CsAu₃Te₂ (P3̄m1, no. 164); r²SCAN shifted to the HSE06 gap + SOC; zero-frequency electronic refractive index 2.68; high-frequency dielectric constant 7.20; refractive index at 589 nm 3.03; optical anisotropy Δn in the long-wavelength limit 0.038; Δn(589 nm) 0.062; direct absorption onset at α = 1 μm⁻¹ 2.47 eV
IrBr₃ (P3̄1m, no. 162); r²SCAN+rVV10 shifted to the HSE06 gap; zero-frequency electronic refractive index 2.33; high-frequency dielectric constant 5.45; refractive index at 589 nm 2.48; optical anisotropy Δn in the long-wavelength limit 0.200; Δn(589 nm) 0.255; reciprocal dispersive power 10
In2CrF8 (C2/m); r²SCAN+U shifted to the HSE06 gap; zero-frequency electronic refractive index 1.54; high-frequency dielectric constant 2.37; refractive index at 589 nm 1.59; optical anisotropy Δn in the long-wavelength limit 0.025; Δn(589 nm) 0.085; direct absorption onset at α = 1 μm⁻¹ 2.48 eV
Rb₃NdTb₂Se₆ (C2/m, no. 12); r²SCAN+rVV10 shifted to the HSE06 gap; zero-frequency electronic refractive index 2.27; high-frequency dielectric constant 5.16; refractive index at 589 nm 2.42; optical anisotropy Δn in the long-wavelength limit 0.115; Δn(589 nm) 0.161; reciprocal dispersive power 11